DFT results

## NaSr$_{4}$Sc$_{2}$B$_{8}$O$_{18}$ICl$_{2}$ (space group No. 102)
DFT-r2SCAN results
volume of the unit cell (Z = 2): 969.8 Å³